DFT results

## PtSi$_{2}$ (Fm-3m, #225)
rMS-RPBEl results
volume of the conventional unit cell: 191.9 Å³
number of atoms in the cell: 12

## Mg$_{3}$CdZn$_{2}$S$_{6}$ (Cm, #8)
MACE-MPA-0 (machine-learned potential) results
volume of the conventional unit cell: 544.4 Å³
number of atoms in the cell: 24

## 6H-perovskite Ba$_{3}$TmRu$_{2}$O$_{9}$
r2SCAN results
volume of the conventional unit cell: 430.5 Å³
number of atoms in the cell: 30
volume per atom: 14.35 Å³

## BaSrZrTiO$_{6}$ (Pmm2, #25)
SevenNet-0 (machine-learned potential) results
volume of the conventional unit cell: 141.2 Å³
number of formula units Z: 1

## Sc$_{4}$Al$_{2}$CN (P-3m1, #164)
mBEEF results
volume of the conventional unit cell (8 atoms): 136.3 Å³

## disilicon carbide (I-4m2, #119)
SevenNet-0 (machine-learned potential) results
remark: doubtful: it relaxed to a cell whose proportions differ from the given one's by over 8%
volume of the conventional unit cell (12 atoms): 157.2 Å³

## InBiSb$_{2}$ (P-4m2, #115)
PBEsol results
volume of the conventional unit cell (4 atoms): 156.3 Å³

## V$_{2}$IrC (P6$_{3}$/mmc, #194)
r2SCAN results
volume of the conventional unit cell: 91.12 Å³
number of formula units Z: 2

## ordered Ti$_{3}$Te$_{0.5}$S$_{0.5}$ (Pm, #6)
r2SCAN results
volume of the conventional unit cell: 402.5 Å³
number of atoms in the cell: 24

## TiTaMn$_{4}$ (F-43m, #216)
SOGGA results
volume of the conventional unit cell: 297.8 Å³
number of atoms in the cell: 24

## Ga$_{3}$PAs$_{2}$ (I-4m2, #119)
r2SCAN results
volume of the conventional unit cell (Z = 2): 262.6 Å³

## Ca8NiAg2 (C2/m)
r2SCAN results
volume of the conventional unit cell: 738.8 Å³
number of formula units Z: 2